C16H4Br4N4 (P-1); HSE06+D3; unit-cell volume (Z = 1) 398.2 Å³
cubic Na4Ta3NbO12 (sodium tantalum niobium oxide) (Im-3m, no. 229); PBEsol; volume of the conventional unit cell 491.2 Å³; number of atoms in the cell 40